Computed values

At the r²SCAN+rVV10 level, the (010) orthorhombic lithium gallate surface (Pmc2$_1$) shows a surface semilocal ionisation energy of 6.46 eV and a surface semilocal electron affinity of 2.68 eV.
At the r²SCAN+rVV10 level, the (001) orthorhombic Rb$_4$Y$_2$ZnHfO$_8$ surface (Cmce) (remark: the crystal distorts in a learned potential) shows a surface semilocal ionisation energy of 1.13 eV and a surface semilocal electron affinity of -2.50 eV.